Simulation summary

V2Rh2GaAl [P-6m2, no. 187] by optB88-vdW (remark: doubtful: it includes the strain energy of another functional's geometry) -> formation enthalpy -0.51 eV atom⁻¹